Q: What does r2SCAN meta-GGA give for PdPtRhV (No. 99)?
A: The V/N is 14.2 Å3/atom.

Task: estimate the r2SCAN meta-GGA result for MnAg2TlS4 (No. 121).
Answer: saturation magnetic polarisation Js 0.13 T and spin polarization at the Fermi level 96 %

Task: estimate the r²SCAN+rVV10 with HSE06 band edges result for the Sb_Ag defect in Ag3SbSe2S2 (No. 5) (at (0, 0, 0) on Wyckoff site 2a, growth optimized to form this defect) (remark: further charges may be stable; From another starting structure this defect rearranged the whole cell, so a lower form exists, its energies are upper limits, and its levels may be wrong).
Answer: ΔHf (EF = E_VBM + Eg/2) 1.43 eV

Task: estimate the r²SCAN+rVV10 result for C14H9F3N4O (P-1).
Answer: C 2p orbital occupancy per atom 2.6, C 2p-band center vs. VBM (occupied states) -5.24 eV, H 1s orbital occupancy per atom 0.7, H 1s-band center vs. VBM (occupied states) -6.24 eV, O 2p orbital occupancy per atom 4.7 and O 2p-band center vs. VBM (occupied states) -3.29 eV

Task: estimate the r²SCAN+rVV10 result for R-3c LaCuO3(01-12) on Fm-3m NdS(100).
Answer: ideal work of separation (W_sep) 5.24 J/m2, shortest interfacial contact distance 2.27 Å and ΔΦ (LaCuO3 relative to NdS) 4.01 eV

Task: estimate the r²SCAN with HSE06 band edges result for the Zn_Sn defect in SnZn2O4 (No. 65).
Answer: ε(2−/−) − Ev 1.57 eV and Ec − ε(2−/−) 0.91 eV

Q: What does r2SCAN meta-GGA give for IrMgCaGe2 (No. 119)?
A: The V/N is 18.9 Å3/atom.

Q: What does r²SCAN with HSE06 band edges give for YGe on Ge(001)?
A: The Schottky barrier Φn is 0.51 eV and the Schottky barrier Φp is 0.14 eV.